We ran DFT (r2SCAN) on CaRu₃B₂ (P6/mmm, #191) and found that its volume of the unit cell (6 atoms) is 79.08 Å³.

When SrPtGa (P6̄m2, #187) is calculated with DFT (r2SCAN), the cell volume V is 72.94 Å³ and the number of formula units Z is 1.

We ran r²SCAN+rVV10 on LiVF₃ (Fdd2, #43) and found that its conventional cell volume (80 atoms) is 874.4 Å³ and its volume per atom is 10.93 Å³.

When NbTe2 (P-6m2) is calculated with r²SCAN+rVV10, the volume of the unit cell is 330.1 Å³ and the number of formula units Z is 4.

When SrMoN₂ (P6₃/mmc, #194) is calculated with DFT-PBE, the unit cell volume (Z = 2) is 99.76 Å³.

When VNbC₂ (R3̄m, #166) is calculated with DFT-PBEsol, the conventional cell volume (hexagonal axes) is 237.7 Å³, the number of atoms in the cell is 24 and the volume per atom is 9.904 Å³.

We ran DFT (r2SCAN) on Sc₅Se₇ (C2/m, #12) and found that its volume of the unit cell (24 atoms) is 533.3 Å³.

We ran DFT (r2SCAN) on Ca₂Ni₃SnGe (Pmma, #51) and found that its unit cell volume is 267.8 Å³, its number of formula units Z is 2 and its volume per atom is 19.13 Å³.

We ran rVV10 on Si₅GeP₆ (Cm, #8) and found that its unit cell volume is 509.8 Å³, its number of atoms in the cell is 24 and its volume per atom is 21.24 Å³.

We ran CHGNet 0.3.0 (machine-learned potential) on Ga4CN2O (I-42m) and found that its unit cell volume is 194.5 Å³ and its number of formula units Z is 2.

When HfZr₂Ir₂PdAl₃ (Amm2, #38) is calculated with DFT (r2SCAN), the volume of the conventional unit cell (Z = 2) is 311.2 Å³.

We ran PET-OMAD-S (machine-learned potential) on PtBr3 (P321) and found that its conventional cell volume (12 atoms) is 320.3 Å³ and its volume per atom is 26.69 Å³.

When GdIn3Ga8F36 (P321) is calculated with DFT (r2SCAN), the unit cell volume (48 atoms) is 614.4 Å³ and the volume per atom is 12.80 Å³.

We ran r²SCAN+U on SrTi₃O₄ (Cmcm, #63) and found that its cell volume V (Z = 20) is 1984 Å³.

We ran DFT-PBEsol on W₂ZrN₃ (Immm, #71) and found that its unit-cell volume is 126.4 Å³ and its number of atoms in the cell is 12.

We ran HSEsol on Al₂Ga₃P₃Se₃ (Pm, #6) and found that its cell volume is 241.0 Å³, its number of atoms in the cell is 11 and its volume per atom is 21.91 Å³.